V3Ni2 (I4/mmm); r²SCAN+rVV10; cell volume (10 atoms): 118.3 Å³
InGa₃AsSb₃ (Pmm2, #25); PET-MAD-S 1.6 (machine-learned potential); cell volume: 230.0 Å³; number of formula units Z: 1
GeBiSbSe₄ (I-4m2, #119); DFT-PBEsol; cell volume (14 atoms): 363.7 Å³
Li₄CaSc₃ (Cmmm, #65); DFT-r2SCAN; cell volume (Z = 2): 375.4 Å³
Y₂Pt₄MgGa (P-3m1, #164); OFR2; cell volume (8 atoms): 149.0 Å³
Cs₂HgMnCl₆ (Fm-3m, #225); r²SCAN+U; cell volume (Z = 4): 1140 Å³
Hf₄C₂AsS (P-6m2, #187); DFT-r2SCAN; cell volume: 122.6 Å³; number of formula units Z: 1
Sn₅Si₃ (P-43m, #215); DFT-PBE; cell volume: 240.0 Å³; number of formula units Z: 1